First-principles data

compound & symmetry & functional & remark & result \\
\hline
Li-Sm-Zn compound Li$_{10}$Sm$_{2}$Zn$_{3}$ & I4/mmm & DFT-r2SCAN & - & volume of the conventional unit cell 633.0 Å³; number of formula units Z 2; volume per atom 21.10 Å³ \\
MoAs$_{2}$S & P$\bar{1}$ & HSE06+D3 & - & volume of the conventional unit cell (Z = 4) 303.2 Å³; volume per atom 18.95 Å³ \\
ZnBeSiO4 & I-4 & DFT-r2SCAN & - & volume of the conventional unit cell (Z = 2) 142.1 Å³; volume per atom 10.15 Å³ \\
zirconium tantalum carbide ZrTaC$_{2}$ & P3m1 & DFT-PBEsol & - & volume of the conventional unit cell (Z = 3) 141.4 Å³ \\
Ti3TaN4 & I4/mmm & DFT-r2SCAN & - & volume of the conventional unit cell (16 atoms) 156.6 Å³ \\
natisite-type Li$_{2}$VSiO$_{5}$ & - & r2SCAN+U & - & volume of the conventional unit cell (Z = 2) 179.1 Å³ \\
lithium yttrium gallium silicide Li$_{4}$Y$_{2}$GaSi & Pmma & DFT-PBE & - & volume of the conventional unit cell 336.5 Å³; number of atoms in the cell 16 \\
Zr3Ta5Si8 & Pm & DFT-r2SCAN & - & volume of the conventional unit cell (16 atoms) 255.8 Å³; volume per atom 15.98 Å³ \\
ordered CsSnCl$_{2.5}$I$_{0.5}$ & Amm2 & DFT-PBEsol & - & volume of the conventional unit cell 715.4 Å³; number of atoms in the cell 20 \\
strontium cobalt zirconium oxide SrCo$_{2}$ZrO$_{6}$ & P4/mmm & DFT-PBEsol & - & volume of the conventional unit cell (10 atoms) 100.1 Å³ \\
zirconium tantalum carbide ZrTa$_{5}$C$_{2}$ & C2/m & DFT-r2SCAN & - & volume of the conventional unit cell (160 atoms) 2485 Å³ \\
CaZr2Ag2 & I4/mmm & r2SCAN+SOC & - & volume of the conventional unit cell (10 atoms) 239.9 Å³ \\
magnesium selenide MgSe & Cmcm & DFT-r2SCAN & - & volume of the conventional unit cell (Z = 12) 516.7 Å³ \\
B-Ta$_{2}$O$_{5}$ & - & DFT-HSE06 & - & volume of the conventional unit cell (28 atoms) 336.3 Å³ \\
strontium zirconium lead oxide Sr$_{2}$ZrPbO$_{6}$ & P4/mmm & AM05 & - & volume of the conventional unit cell (Z = 1) 146.3 Å³ \\
nickel beryllium silicide Ni$_{2}$Be$_{3}$Si & R$\bar{3}$m & DFT-r2SCAN & - & volume of the conventional unit cell (hexagonal axes, 36 atoms) 345.2 Å³ \\
PdN$_{6}$H$_{12}$O$_{4}$ & C2/m & r2SCAN+rVV10 & doubtful: two programs disagree under rev-vdW-DF2 & volume of the conventional unit cell 392.9 Å³; number of atoms in the cell 46 \\
ordered MgScAl$_{0.5}$Ga$_{0.5}$O$_{4}$ & Pm & MACE-MPA-0 (machine-learned potential) & - & volume of the conventional unit cell 158.6 Å³; number of atoms in the cell 14 \\
SrCdO2 & P4/mmm, #123 & PET-OMAD-S (machine-learned potential) & - & volume of the conventional unit cell 59.36 Å³; number of atoms in the cell 4 \\
Pr$_{3}$Ga$_{3}$Ge$_{2}$O$_{10}$S$_{3}$ & P$\bar{6}$2c & AM05 & - & volume of the conventional unit cell (42 atoms) 649.7 Å³ \\
MnPd2As & Fm-3m & DFT-r2SCAN & - & volume of the conventional unit cell (Z = 4) 244.6 Å³; volume per atom 15.29 Å³ \\
K-Mg-In compound K$_{2}$Mg$_{5}$In$_{3}$ & I4/mmm & DFT-r2SCAN & - & volume of the conventional unit cell (20 atoms) 579.2 Å³ \\
Hg$_{2}$SeS$_{3}$O$_{14}$ & Pc & HSE06+D3 & - & volume of the conventional unit cell 555.6 Å³; number of formula units Z 2 \\
scandium gallium aluminum nitride Sc$_{3}$GaAl$_{2}$N$_{6}$ & P3m1 & DFT-r2SCAN & - & volume of the conventional unit cell 150.4 Å³; number of formula units Z 1 \\
Y-Hf-Ru compound YHfRu$_{2}$ & P4/mmm & DFT-HSE06 & - & volume of the conventional unit cell 72.06 Å³; number of atoms in the cell 4 \\
Ag2S & Fd-3m & DFT-r2SCAN & - & volume of the conventional unit cell 1452 Å³; number of atoms in the cell 72 \\
Cu$_{2}$MgSiS$_{4}$ & Pmn2$_{1}$ & DFT-PBE & - & volume of the conventional unit cell 305.1 Å³; number of atoms in the cell 16 \\
strontium lead tin oxide SrPbSn$_{2}$O$_{6}$ & I$\bar{4}$2m & optB88-vdW & - & volume of the conventional unit cell 282.2 Å³; number of formula units Z 2; volume per atom 14.11 Å³ \\
SnSi$_{2}$Ge & R3m & PET-OMat-S (machine-learned potential) & - & volume of the conventional unit cell (hexagonal axes) 299.1 Å³; number of formula units Z 3; volume per atom 24.93 Å³ \\
lithium scandium chloride LiScCl$_{2}$ & P6$_{3}$/mmc & r2SCAN+rVV10 & - & volume of the conventional unit cell 137.1 Å³; number of atoms in the cell 8 \\
K$_{5}$V$_{2}$O$_{6}$(O$_{2}$)$_{3}$ & P1 & DFT-r2SCAN & - & volume of the conventional unit cell 313.9 Å³; number of formula units Z 1 \\
Nb-Mo-Ag-Al compound Nb$_{3}$Mo$_{3}$AgAl & Pmm2 & DFT-PBEsol & - & volume of the conventional unit cell 129.0 Å³; number of atoms in the cell 8; volume per atom 16.12 Å³ \\